## La$_4$Al$_2$O$_9$ (space group P2$_1$/c), cobalt substituting for aluminum, site 4e at 0.15 0.19 0.62, in the growth that favours it most
r2SCAN with HSE06 band edges results
formation energy with Fermi level at valence band top (charge -4): 19.91 eV